formula	conventional cell volume (measured)
CdYb2S4 (spinel, Fd-3m, 56 atoms per cell)	1351 Å³, or 24.13 Å³ per atom
Ce2Ni7 (Ce2Ni7 type, P63/mmc, 36 atoms per cell, powder)	514 Å³, or 14.28 Å³ per atom